SrNiV3O8 (R-3m) by PBE+U → unit cell volume (hexagonal axes) 554.2 Å³, number of atoms in the cell 39
ScAl3O6 (R3) by PBEsol → volume of the conventional unit cell (hexagonal axes, 30 atoms) 277.3 Å³
LaGa2 (P6/mmm) by PBEsol → conventional cell volume (Z = 1) 69.80 Å³
HfTiMoPt (I4/mmm) by AM05 → cell volume V (16 atoms) 262.1 Å³
HfZr2CN2 (P3m1) by PET-OMAD-S (machine-learned potential) → unit cell volume (6 atoms) 71.75 Å³
Bi4Te3S3 (Cm) by rev-vdW-DF2 → unit cell volume 610.6 Å³, number of formula units Z 2
VZn3 (P63/mmc) by TPSS → unit cell volume 108.4 Å³, number of formula units Z 2, volume per atom 13.55 Å³
ordered HgS0.5Te0.5 (P3m1) by PBEsol+D3 → volume of the conventional unit cell (4 atoms) 115.6 Å³
ordered Cd0.5Zn0.5S (P3m1) by PET-OMat-S (machine-learned potential) → unit cell volume 92.43 Å³, number of atoms in the cell 4
BiInSb2Te6 (Cm) by rVV10 → unit cell volume 685.7 Å³, number of atoms in the cell 20, volume per atom 34.28 Å³
VAu (P4/nmm) by PBEsol → unit cell volume 60.11 Å³, number of atoms in the cell 4
cubic GaMo4S8 by r2SCAN+rVV10 → cell volume V (Z = 4) 926.6 Å³
palladium (Fm-3m) by PBE → conventional cell volume 61.97 Å³, number of atoms in the cell 4
β-tungsten by BEEF-vdW → cell volume (8 atoms) 131.5 Å³
vanadium(V) oxide (C2/m) by LDA → cell volume V 155.0 Å³, number of atoms in the cell 14
SrMg5P4 (P-3m1) by optB88-vdW → volume of the unit cell (Z = 1) 217.1 Å³
RbLi2SeCl (I4mm) by SCAN+rVV10 (remark: doubtful: the cell isn't fully relaxed) → unit cell volume 233.7 Å³, number of atoms in the cell 10
Mn3TiNb2P6 (P-31m) by PBE → volume of the unit cell (Z = 1) 173.2 Å³
CeNiGe3 (I4mm) by LDA → conventional cell volume 172.6 Å³, number of formula units Z 2, volume per atom 17.26 Å³
MoF6·H2O (Cm) by r2SCAN+rVV10 → unit cell volume 223.8 Å³, number of atoms in the cell 20, volume per atom 11.19 Å³
Sr5Ta2Sb2O15 (P3m1) by MACE-MPA-0 (machine-learned potential) → cell volume V 333.4 Å³, number of atoms in the cell 24
MnHgCoF6 (P42nm) by PBE+U → cell volume V 258.7 Å³, number of atoms in the cell 18
ThP2 (Pnma) by r2SCAN → volume of the conventional unit cell (Z = 4) 264.1 Å³
NbRh (Cmmm) by TM → unit cell volume 125.0 Å³, number of formula units Z 4